PBE+D3(BJ) predicts that ordered WS0.5Se1.5 (space group P-3m1) has a unit cell volume of 230.8 Å³ and a number of atoms in the cell of 12. PBE+U predicts that Sr2Mn2CuO5 (space group C2/m) has a unit cell volume of 274.4 Å³, a number of atoms in the cell of 20 and a volume per atom of 13.72 Å³. DFT-PBEsol predicts that TlPbSbBr6 (space group P312) has a unit cell volume (Z = 1) of 334.2 Å³. DFT (r2SCAN) gives InGa2BP3Sb (space group Amm2) a unit cell volume (Z = 2) of 337.1 Å³. mBEEF predicts that CaScS2 (space group R-3m) has a unit cell volume (hexagonal axes, Z = 3) of 245.2 Å³. DFT (r2SCAN) predicts that CsK3V4N8 (space group P-4m2) has a unit cell volume (16 atoms) of 280.0 Å³. SevenNet-0 (machine-learned potential) predicts that InGa5N3As3 (space group Pmm2) has a unit cell volume of 220.0 Å³ and a number of formula units Z of 1. SevenNet-0 (machine-learned potential) predicts that RuGe4 (space group P3121) has a unit cell volume (15 atoms) of 265.7 Å³. hybrid DFT (HSE06) predicts that Ti5Nb (space group Cmmm) has a unit cell volume of 208.8 Å³ and a number of formula units Z of 2. PET-OMat-S (machine-learned potential) gives La2TiFeO6 (space group P4/mmm) a unit cell volume (10 atoms) of 122.1 Å³. DFT-PBEsol gives InAlO3 (space group R3c) a unit cell volume (hexagonal axes) of 305.3 Å³ and a number of formula units Z of 6. WC predicts that Ru2CuAl3 (space group P4/mmm) has a unit cell volume of 79.44 Å³ and a number of atoms in the cell of 6.